compound	symmetry	theory	formation energy [eV/atom]
hexagonal NaZn$_{3}$Ga$_{2}$	No. 191	r²SCAN	-0.02
cubic TiCoRuSn	No. 216	r²SCAN	-0.44